Formula & Symmetry & Functional & Result \\
\hline
Pb2CdTe3 & P-3m1, #164 & DFT-LDA & unit cell volume 179.8 Å³; number of atoms in the cell 6 \\
GaAl3O6 & I41/amd, #141 & HSE & cell volume 772.0 Å³; number of formula units Z 8 \\
Sc6Se5 & C2/m, #12 & GAM & unit-cell volume 482.7 Å³; number of atoms in the cell 22 \\
Cs4BaBr6 & R-3c, #167 & GGA-PBE & conventional cell volume (hexagonal axes, 66 atoms) 3152 Å³; volume per atom 47.76 Å³ \\
lacunar spinel GaV4S8 & F-43m, #216 & r²SCAN & unit cell volume 914.2 Å³; number of formula units Z 4 \\
GeSiN2O & Cm & GGA-PBE & cell volume V (Z = 2) 132.2 Å³ \\
BiCrAsO6 & C2, #5 & r²SCAN+U & unit cell volume (18 atoms) 213.3 Å³; volume per atom 11.85 Å³ \\
MgHfZr2N4 & P2/m, #10 & r²SCAN & cell volume (Z = 1) 92.64 Å³ \\